{"compound": "SrCu2Sn2", "space_group": "C2/m", "system": "+2% uniaxial strain along [001]", "method": "DFT (PBEsol)", "lowest ω_opt(Γ) (< 0 if imaginary) [cm-1]": 93.54}
{"compound": "Ta2Co2AlBi", "space_group": "I-42d", "method": "SevenNet-0 (machine-learned potential)", "lowest ω_opt(Γ) (< 0 if imaginary) [cm-1]": 53.61}
{"compound": "CdAs2 (cadmium diarsenide)", "space_group": "I4122", "system": "-2.25% uniaxial deformation along [110]", "method": "r2SCAN meta-GGA", "lowest ω_opt(Γ) (< 0 if imaginary) [cm-1]": 51.01}
{"compound": "Ti5Ta", "space_group": "P-62m", "method": "EAM (force field)", "lowest ω_opt(Γ) (< 0 if imaginary) [cm-1]": 92.96}